Calculated properties

At the MACE-MPA-0 (machine-learned potential) level, orthorhombic ordered HfS<sub>0.5</sub>Se<sub>0.5</sub>Te (space group Imm2) shows a formation energy per atom of -0.99 eV/atom.
According to DFT (r2SCAN), orthorhombic Ta<sub>6</sub>Rh<sub>5</sub>Pt (space group Immm) has a formation energy per atom of -0.55 eV/atom.